Zr at the La position in hexagonal AlLa₃MgS₇ (P6₃, no. 173) (under the most favorable growth conditions for the defect) was studied in r²SCAN with HSE06 band edges, where its energy of formation for net charge +1 with the electron chemical potential at the VBM equals -0.77 eV, its energy of formation for net charge 0 with the electron chemical potential at the VBM equals 1.49 eV and its energy of formation for net charge -1 with the electron chemical potential at the VBM equals 4.49 eV.

Within r²SCAN+rVV10, HfNbSe4 (P2/m) is found to have a calculated Eg (with SOC) of 0.00 eV.

LiCd2GaS4 (I-42m) (+1.5% biaxial strain in the (001) plane) was studied in LDA, where its ΔE vs. the undeformed cell equals 1.311 meV atom⁻¹ and its mean biaxial stress (tension positive) equals 0.689 GPa.

Within r²SCAN, against HSE06's band edges, a Pd interstitial defect in tetragonal CdMgP₄Si₂ (I4̄, no. 82) is found to have an EC − ED of 1.66 eV and a distance of the deepest charge transition level from the closer band edge of 0.45 eV.

Within HSE06, monoclinic Ca₂Pb₄S₃Se₃ (P2/m, no. 10) is found to have a volume of 27.1 Å3/atom.

Within r²SCAN, cubic ordered MgTe₀.₀₆₂₅S₀.₉₃₇₅ (321) (I4̄3m, no. 217) (remark: perhaps lowered by a distortion) is found to have a surface energy of 0.90 J/m^2.

Na2PbSnF6 (R3) was studied in r²SCAN shifted to the HSE06 gap with spin–orbit coupling, where its direct absorption onset at α = 1 μm⁻¹ equals 4.59 eV, its calculated onset energy in excess of the band gap Eg equals 0.00 eV, its direct absorption onset at α = 10 μm⁻¹ equals 4.77 eV, its direct absorption coefficient at 589 nm equals 0.00 per μm and its η_max of an ideal 0.5 μm thick solar cell (direct transitions only) equals 0.0 %.

monoclinic Au₆Cu₂In (C2/m, no. 12) was studied in r²SCAN, where its interband contribution to ε2 at 0.5 eV equals 95, its interband contribution to ε2 at 0.75 eV equals 52, its interband contribution to ε2 at 1 eV equals 26, its interband contribution to ε2 at 1.25 eV equals 12, its interband contribution to ε2 at 1.5 eV equals 6.5 and its interband contribution to ε2 at 2 eV equals 5.2.